[the study of adsorption in HSE06 (starting from r2SCAN's structures)] tetragonal Zn3Mn9O16 (001) in #115: OH adsorption energy (HSE06) = 0.94 eV